First-principles data

Calculations on the dysprosium nickel boride DyNi2B2 [C2/c] with DFT (r2SCAN) yield a volume of 11.9 Å³/atom.
Calculations on the Co-Sn compound CoSn [P63/mmc] with DFT (r2SCAN) yield a volume of 16.7 Å³/atom.
With DFT (r2SCAN), we obtain for the calcium vanadium oxide Ca10V6O25 [P-6] a volume of 14.3 Å³/atom.
Calculations on Al4GaN4As [I-4m2] (-1.5% [001] uniaxial strain) with r²SCAN+rVV10 yield a volume of 12.4 Å³/atom.